Sr2ZnGe2O7 (P-421m)
functional: r2SCAN+U, scaled to measurement
Mn²⁺ emission energy (r2SCAN+U): 2.42 eV

Ba2SiS4 (P2_1/m)
functional: r2SCANh
calculated smallest direct gap: 4.20 eV
theoretical density: 3.75 g/cm³
energy relative to the most stable decomposition products: -42 meV atom⁻¹
experiment: Ba2SiS4 (orthorhombic, Pnma): density = 3.93 g/cm³ (X-ray density)

Ti3CO (R3m)
functional: r2SCAN
theoretical density: 4.96 g/cm³
energy relative to the most stable decomposition products: 49 meV atom⁻¹
atomisation energy per atom: 6.49 eV per atom
DOS at E_F: 0.40 per eV per atom

BaAg2SiS4 (I222)
functional: r2SCAN+rVV10
theoretical density: 4.67 g/cm³
energy relative to the most stable decomposition products: -28 meV atom⁻¹
atomisation energy per atom: 4.28 eV per atom

SnSiCS, two-dimensional (2D) nanosheet
functional: LAK
remark: doubtful
electron affinity (EA): 3.29 eV

BaHB2O4(OH) (P1)
functional: r2SCAN
theoretical density: 3.73 g/cm³
energy relative to the most stable decomposition products: 84 meV atom⁻¹
atomisation energy per atom: 5.62 eV per atom
experiment: BaHB2O4(OH) (phase not stated): density = 3.3 g/cm³ (298 K)

Li2CuSb (F-43m)
functional: PBEsol
bulk modulus B: 59 GPa

NaNO2 (Imm2)
functional: HSE06
formation enthalpy: -0.85 eV per atom
experiment: formation enthalpy = -359 kJ/mol (rhombic, 298 K)

CsTlTe2 (I4/mcm)
functional: r2SCAN+rVV10
shear modulus G: 10.4 GPa
Young's modulus: 26.2 GPa

CsCl-type MgRh (Pm-3m)
functional: PBEsol
formation enthalpy: -0.39 eV per atom

LaNi5Sb3 (Cmcm)
functional: PBEsol
formation enthalpy: -0.43 eV per atom

BaPt3P4 (P6/mmm)
functional: r2SCAN
theoretical density: 7.72 g/cm³
atomisation energy per atom: 4.82 eV per atom
DOS at E_F: 0.043 per eV per atom

WN (P63/mmc)
functional: PBEsol
lowest ω_opt(Γ) (< 0 if imaginary): 57.67 cm^-1

AgMnO4 (Cmcm)
functional: r2SCAN
theoretical density: 4.39 g/cm³
energy relative to the most stable decomposition products: 70 meV atom⁻¹
atomisation energy per atom: 3.91 eV per atom
experiment: AgMnO4 (P21/c): density = 4.49 g/cm³ (298 K)

Eu2MgIn (Fm-3m)
functional: r2SCAN
theoretical density: 5.93 g/cm³
energy relative to the most stable decomposition products: -12 meV atom⁻¹
atomisation energy per atom: 2.49 eV per atom
DOS at E_F: 0.72 per eV per atom

KCrSe (P4/nmm)
functional: r2SCAN+rVV10
largest atom-resolved magnetic moment: 3.82 μ_B
J_s: 0.00 T
magnitude of the spin polarisation of the Fermi-level density of states: 0.0 %
magnetic energy difference ΔE = E_other − E_FM (lowest-energy other order): -413 meV per magnetic atom